1. IrAg (space group Pm-3m): PET-OMat-S (machine-learned potential) conventional cell volume (2 atoms) 31.90 Å³
2. In3GaS6 (space group R3, No. 146): DFT (PBE) cell volume (hexagonal axes) 654.6 Å³, number of formula units Z 3, volume per atom 21.82 Å³
3. MgTi2B6 (space group P6/mmm, No. 191): DFT (r2SCAN) volume of the unit cell (Z = 1) 79.11 Å³
4. BaPdPtGe2 (space group I-4m2, No. 119): revTPSS conventional cell volume 214.8 Å³, number of formula units Z 2
5. RbNaO (space group P-62m): r2SCAN+rVV10 unit-cell volume (9 atoms) 159.7 Å³
6. Fe2AlGe2 (space group P3m1, No. 156): r2SCAN+rVV10 volume of the conventional unit cell (Z = 1) 70.80 Å³
7. K2Ge2Si2O7 (space group P-3m1, No. 164): DFT (PBE) unit cell volume 202.7 Å³, number of atoms in the cell 13
8. WRu2Zn (space group P4/mmm, No. 123): hybrid DFT (HSE06) unit cell volume (Z = 1) 56.33 Å³
9. PmAlSi (space group I41md, No. 109): DFT (r2SCAN) conventional cell volume (Z = 4) 256.2 Å³
10. SrRh2P2 (space group P3221): PET-MAD-S 1.6 (machine-learned potential) unit-cell volume (15 atoms) 278.7 Å³, volume per atom 18.58 Å³
11. Cs2LaAgBr6 (space group Fm-3m, No. 225): hybrid DFT (HSE06) volume of the unit cell (Z = 4) 1556 Å³
12. Cs2Ge4O9 (space group P63/m): DFT (r2SCAN) volume of the conventional unit cell (Z = 2) 451.8 Å³, volume per atom 15.06 Å³